CsLiBaP2O7 in P21/c; r2SCAN meta-GGA; Vzz(Cs): 4.33 ×10²¹ V/m²; Cs-site field-gradient asymmetry parameter: 0.37; Cs quadrupolar coupling constant CQ (absolute value): 0.359 MHz; highest nuclear quadrupole resonance frequency of cesium: 0.076 MHz; Vzz(Li): 0.065 ×10²¹ V/m²; Li-site field-gradient asymmetry parameter: 0.75
PdGa4 in P-421c; r2SCAN meta-GGA; Vzz(Pd): -1.77 ×10²¹ V/m²; Pd-site field-gradient asymmetry parameter: 0.00; Pd quadrupolar coupling constant CQ (absolute value): 28.2 MHz; highest nuclear quadrupole resonance frequency of palladium: 8.46 MHz; Vzz(Ga): -5.42 ×10²¹ V/m²; Ga-site field-gradient asymmetry parameter: 0.70
AsSBr in P21/c; r²SCAN+rVV10; Vzz(As): -18.1 ×10²¹ V/m²; As-site field-gradient asymmetry parameter: 0.58; As quadrupolar coupling constant CQ (absolute value): 136 MHz; highest nuclear quadrupole resonance frequency of arsenic: 71.7 MHz; Vzz(S): -16.2 ×10²¹ V/m²; S-site field-gradient asymmetry parameter: 0.66
SrLa2GaN in P4/mmm; r²SCAN+rVV10; Vzz(Sr): -13.0 ×10²¹ V/m²; Sr-site field-gradient asymmetry parameter: 0.00; Sr quadrupolar coupling constant CQ (absolute value): 95.7 MHz; highest nuclear quadrupole resonance frequency of strontium: 16.0 MHz; Vzz(La): -29.9 ×10²¹ V/m²; La-site field-gradient asymmetry parameter: 0.10
HfTiAuN in Cmcm; r2SCAN meta-GGA; Vzz(Ti): 0.91 ×10²¹ V/m²; Ti-site field-gradient asymmetry parameter: 0.03
NiAsP in P213; r2SCAN meta-GGA; Vzz(Ni): -2.80 ×10²¹ V/m²; Ni-site field-gradient asymmetry parameter: 0.00; Ni quadrupolar coupling constant CQ (absolute value): 11.0 MHz; highest nuclear quadrupole resonance frequency of nickel: 5.48 MHz; Vzz(As): 5.34 ×10²¹ V/m²; As-site field-gradient asymmetry parameter: 0.00
LaAuCd in P-62m; r2SCAN meta-GGA; Vzz(La): 0.37 ×10²¹ V/m²; La quadrupolar coupling constant CQ (absolute value): 1.83 MHz; highest nuclear quadrupole resonance frequency of lanthanum: 0.369 MHz; Vzz(Cd): -0.55 ×10²¹ V/m²; Cd-site field-gradient asymmetry parameter: 0.46
Sc5Pd2Pt5 in C2/m; r2SCAN meta-GGA; Vzz(Pd): -4.34 ×10²¹ V/m²; Pd-site field-gradient asymmetry parameter: 0.27; Pd quadrupolar coupling constant CQ (absolute value): 69.3 MHz; highest nuclear quadrupole resonance frequency of palladium: 20.5 MHz
AgAlSiO4 in R3c; r2SCAN meta-GGA; Vzz(Ag): 17.9 ×10²¹ V/m²; Ag-site field-gradient asymmetry parameter: 0.01; Vzz(Al): -1.23 ×10²¹ V/m²; Al-site field-gradient asymmetry parameter: 0.02; Al quadrupolar coupling constant CQ (absolute value): 4.34 MHz; highest nuclear quadrupole resonance frequency of aluminum: 1.30 MHz
BaTeSe2 in C222; r²SCAN+rVV10; Vzz(Ba): 4.78 ×10²¹ V/m²; Ba-site field-gradient asymmetry parameter: 0.18; Ba quadrupolar coupling constant CQ (absolute value): 27.3 MHz; highest nuclear quadrupole resonance frequency of barium: 13.7 MHz; Vzz(Te): -82.4 ×10²¹ V/m²; Te-site field-gradient asymmetry parameter: 0.07
TlCoNbS3 in P21/m; r2SCAN meta-GGA; Vzz(Tl): 8.80 ×10²¹ V/m²; Tl-site field-gradient asymmetry parameter: 0.99; Vzz(Co): 3.80 ×10²¹ V/m²; Co-site field-gradient asymmetry parameter: 0.72; Co quadrupolar coupling constant CQ (absolute value): 38.6 MHz; highest nuclear quadrupole resonance frequency of cobalt: 7.80 MHz
C2H14N2Nd2O16S4 in P21/c; r²SCAN+rVV10; Vzz(N): 2.53 ×10²¹ V/m²; N-site field-gradient asymmetry parameter: 0.19; N quadrupolar coupling constant CQ (absolute value): 1.25 MHz; highest nuclear quadrupole resonance frequency of nitrogen: 0.997 MHz; Vzz(C): 3.66 ×10²¹ V/m²; C-site field-gradient asymmetry parameter: 0.36
Sr2GeAsN in P21/m; r2SCAN meta-GGA; Vzz(Ge): -16.9 ×10²¹ V/m²; Ge-site field-gradient asymmetry parameter: 0.34; Ge quadrupolar coupling constant CQ (absolute value): 79.9 MHz; highest nuclear quadrupole resonance frequency of germanium: 13.2 MHz; Vzz(As): -13.7 ×10²¹ V/m²; As-site field-gradient asymmetry parameter: 0.61
C13H17NOS in P-1; r²SCAN+rVV10; Vzz(O): -18.8 ×10²¹ V/m²; O-site field-gradient asymmetry parameter: 0.89; O quadrupolar coupling constant CQ (absolute value): 11.7 MHz; highest nuclear quadrupole resonance frequency of oxygen: 3.14 MHz; Vzz(N): -6.56 ×10²¹ V/m²; N-site field-gradient asymmetry parameter: 0.12
Ca10Si6F in I-42m; r2SCAN meta-GGA; Vzz(F): 1.02 ×10²¹ V/m²; F-site field-gradient asymmetry parameter: 0.00
CaY2CSb in P4/mmm; r2SCAN meta-GGA; Vzz(Ca): -9.61 ×10²¹ V/m²; Ca-site field-gradient asymmetry parameter: 0.00; Ca quadrupolar coupling constant CQ (absolute value): 9.48 MHz; highest nuclear quadrupole resonance frequency of calcium: 2.03 MHz; Vzz(Y): -28.6 ×10²¹ V/m²; Y-site field-gradient asymmetry parameter: 0.09